crystal  space group  functional  result  observed
C₂₄H₂₈F₁₀N₂O₆  P-1, triclinic  r²SCAN+rVV10 shifted to the HSE06 gap  zero-frequency electronic refractive index 1.61; high-frequency dielectric constant ε∞ 2.60; index of refraction at 589 nm 1.64; optical anisotropy Δn in the long-wavelength limit 0.216; refractive-index anisotropy at 589 nm 0.242; Abbe no. 33  -
Rb₄Ga₂S₅  P-1, triclinic  r²SCAN+rVV10 shifted to the HSE06 gap  zero-frequency electronic refractive index 1.96; high-frequency dielectric constant ε∞ 3.86; index of refraction at 589 nm 2.03; optical anisotropy Δn in the long-wavelength limit 0.073; refractive-index anisotropy at 589 nm 0.085; Abbe no. 21  -
Cs₂SnS₃  C2/m, monoclinic  r²SCAN+rVV10 shifted to the HSE06 gap  zero-frequency electronic refractive index 1.97; high-frequency dielectric constant ε∞ 3.89; index of refraction at 589 nm 2.05; optical anisotropy Δn in the long-wavelength limit 0.112; refractive-index anisotropy at 589 nm 0.133; Abbe no. 17  -
NaAgTcCl₆  P-31c, trigonal  r²SCAN shifted to the HSE06 gap  zero-frequency electronic refractive index 2.06; high-frequency dielectric constant ε∞ 4.25; index of refraction at 589 nm 2.20; optical anisotropy Δn in the long-wavelength limit 0.023; refractive-index anisotropy at 589 nm 0.037; Abbe no. 8.0  -
Rb2LaGdO4  P-3m1  r²SCAN shifted to the HSE06 gap  zero-frequency electronic refractive index 1.86; high-frequency dielectric constant ε∞ 3.47; index of refraction at 589 nm 1.90; optical anisotropy Δn in the long-wavelength limit 0.075; refractive-index anisotropy at 589 nm 0.082; Abbe no. 37  -
C₂₀H₂₂CuN₄O₈  P-1, triclinic  r²SCAN+rVV10 shifted to the HSE06 gap  zero-frequency electronic refractive index 1.78; high-frequency dielectric constant ε∞ 3.17; index of refraction at 589 nm 1.83; optical anisotropy Δn in the long-wavelength limit 0.463; refractive-index anisotropy at 589 nm 0.529; Abbe no. 22  -
BaAu₂GeSe₂S₂  C2, monoclinic  r²SCAN+rVV10 shifted to the HSE06 gap  zero-frequency electronic refractive index 2.64; high-frequency dielectric constant ε∞ 6.98; index of refraction at 589 nm 2.90; optical anisotropy Δn in the long-wavelength limit 0.197; refractive-index anisotropy at 589 nm 0.241; direct absorption edge (α = 1 μm⁻¹) 2.45 eV  -
C₆H₈AgBrN₂  P2₁/c, monoclinic  r²SCAN+rVV10 shifted to the HSE06 gap  zero-frequency electronic refractive index 1.81; high-frequency dielectric constant ε∞ 3.27; index of refraction at 589 nm 1.85; optical anisotropy Δn in the long-wavelength limit 0.163; refractive-index anisotropy at 589 nm 0.182; Abbe no. 25  -
CsB3H8  Cmcm  r²SCAN shifted to the HSE06 gap  zero-frequency electronic refractive index 1.61; high-frequency dielectric constant ε∞ 2.58; index of refraction at 589 nm 1.62; optical anisotropy Δn in the long-wavelength limit 0.065; refractive-index anisotropy at 589 nm 0.071; Abbe no. 49  -
Cs₂MnS₂  Ibam, orthorhombic  r²SCAN+rVV10 shifted to the HSE06 gap  zero-frequency electronic refractive index 1.99; high-frequency dielectric constant ε∞ 3.98; index of refraction at 589 nm 2.07; optical anisotropy Δn in the long-wavelength limit 0.107; refractive-index anisotropy at 589 nm 0.131; Abbe no. 18  -
C₁₀H₇Br₃N₂O  P-1, triclinic  r²SCAN+rVV10 shifted to the HSE06 gap  zero-frequency electronic refractive index 1.97; high-frequency dielectric constant ε∞ 3.88; index of refraction at 589 nm 2.09; optical anisotropy Δn in the long-wavelength limit 0.461; refractive-index anisotropy at 589 nm 0.590; Abbe no. 8.7  -
Ba₃SeF₃  R-3, rhombohedral  r²SCAN+rVV10 shifted to the HSE06 gap  zero-frequency electronic refractive index 2.27; high-frequency dielectric constant ε∞ 5.15; index of refraction at 589 nm 1.79; optical anisotropy Δn in the long-wavelength limit 0.230; refractive-index anisotropy at 589 nm 0.338; direct absorption edge (α = 1 μm⁻¹) 1.03 eV  -
K₃La₃HfSe₈  R-3m, rhombohedral  r²SCAN+rVV10 shifted to the HSE06 gap  zero-frequency electronic refractive index 2.31; high-frequency dielectric constant ε∞ 5.32; index of refraction at 589 nm 2.50; optical anisotropy Δn in the long-wavelength limit 0.193; refractive-index anisotropy at 589 nm 0.277; direct absorption edge (α = 1 μm⁻¹) 2.91 eV  -
CaMn(PO₄)₂  C2/m, monoclinic  r²SCAN+U shifted to the HSE06 gap  zero-frequency electronic refractive index 1.93; high-frequency dielectric constant ε∞ 3.71; index of refraction at 589 nm 2.01; optical anisotropy Δn in the long-wavelength limit 0.062; refractive-index anisotropy at 589 nm 0.090; Abbe no. 13  -
C₁₅H₁₃BrO₅S  P-1, triclinic  r²SCAN+rVV10 shifted to the HSE06 gap  zero-frequency electronic refractive index 1.79; high-frequency dielectric constant ε∞ 3.21; index of refraction at 589 nm 1.85; optical anisotropy Δn in the long-wavelength limit 0.306; refractive-index anisotropy at 589 nm 0.348; Abbe no. 19  -
K₂PaNp₂Se₆  C2/m, monoclinic  r²SCAN+rVV10 shifted to the HSE06 gap  zero-frequency electronic refractive index 2.31; high-frequency dielectric constant ε∞ 5.33; index of refraction at 589 nm 2.56; optical anisotropy Δn in the long-wavelength limit 0.346; refractive-index anisotropy at 589 nm 0.604; direct absorption edge (α = 1 μm⁻¹) 2.19 eV  -
CsMnSe₂  C2/c, monoclinic  r²SCAN+rVV10 shifted to the HSE06 gap  zero-frequency electronic refractive index 2.46; high-frequency dielectric constant ε∞ 6.04; index of refraction at 589 nm 2.57; optical anisotropy Δn in the long-wavelength limit 0.543; refractive-index anisotropy at 589 nm 0.965; direct absorption edge (α = 1 μm⁻¹) 1.14 eV  -
Nd₆CdSi₂S₁₄  P3, trigonal  r²SCAN shifted to the HSE06 gap  zero-frequency electronic refractive index 2.52; high-frequency dielectric constant ε∞ 6.34; index of refraction at 589 nm 2.66; optical anisotropy Δn in the long-wavelength limit 0.000; refractive-index anisotropy at 589 nm 0.004; Abbe no. 13  -
NiSiF₆·6H₂O  R-3, rhombohedral  r²SCAN+U+rVV10 shifted to the HSE06 gap  zero-frequency electronic refractive index 1.43; high-frequency dielectric constant ε∞ 2.04; index of refraction at 589 nm 1.44; optical anisotropy Δn in the long-wavelength limit 0.013; refractive-index anisotropy at 589 nm 0.013; Abbe no. 96  refractive index = 1.391 (at 589 nm, middle principal value)
Sr2MgRhO6  I4/m  r²SCAN shifted to the HSE06 gap  zero-frequency electronic refractive index 2.96; high-frequency dielectric constant ε∞ 8.76; index of refraction at 589 nm 2.18; optical anisotropy Δn in the long-wavelength limit 0.053; refractive-index anisotropy at 589 nm 0.608; direct absorption edge (α = 1 μm⁻¹) 1.34 eV  -
BiInSnBr₆  P-31c, trigonal  r²SCAN shifted to the HSE06 gap + spin-orbit coupling  zero-frequency electronic refractive index 2.37; high-frequency dielectric constant ε∞ 5.63; index of refraction at 589 nm 2.74; optical anisotropy Δn in the long-wavelength limit 0.009; refractive-index anisotropy at 589 nm 0.012; direct absorption edge (α = 1 μm⁻¹) 1.45 eV  -
RbLiPuS₃  P2₁/m, monoclinic  r²SCAN+rVV10 shifted to the HSE06 gap  zero-frequency electronic refractive index 2.28; high-frequency dielectric constant ε∞ 5.20; index of refraction at 589 nm 2.42; optical anisotropy Δn in the long-wavelength limit 0.349; refractive-index anisotropy at 589 nm 0.490; direct absorption edge (α = 1 μm⁻¹) 1.83 eV  -
CaMgPuO₆  P-31c, trigonal  r²SCAN shifted to the HSE06 gap  zero-frequency electronic refractive index 2.18; high-frequency dielectric constant ε∞ 4.75; index of refraction at 589 nm 2.37; optical anisotropy Δn in the long-wavelength limit 0.093; refractive-index anisotropy at 589 nm 0.075; direct absorption edge (α = 1 μm⁻¹) 2.34 eV  -
LiClO₄·H₂O  C2/c, monoclinic  r²SCAN shifted to the HSE06 gap  zero-frequency electronic refractive index 1.56; high-frequency dielectric constant ε∞ 2.44; index of refraction at 589 nm 1.57; optical anisotropy Δn in the long-wavelength limit 0.028; refractive-index anisotropy at 589 nm 0.029; Abbe no. 80  -